Sr2ZnHfS5 (Cmc21) / r²SCAN with spin–orbit coupling / σaa/τ at zero doping and T = 900 K 0.0037 ×10¹⁸ per Ω m s / σbb/τ at zero doping and T = 900 K 0.00028 ×10¹⁸ per Ω m s / intrinsic c-axis conductivity normalised by the relaxation time τ at 900 K 0.0011 ×10¹⁸ per Ω m s